Computed values

We ran the Boltzmann equation for a metal (r2SCAN, scaled by Ziman's formula, with PBEsol's spin-orbit correction) on Ti2SbP (P63/mmc) and found that its phonon-limited resistivity at 77 K by Ziman's formula in r2SCAN, with any correction for spin-orbit coupling is 3.19 μΩ cm.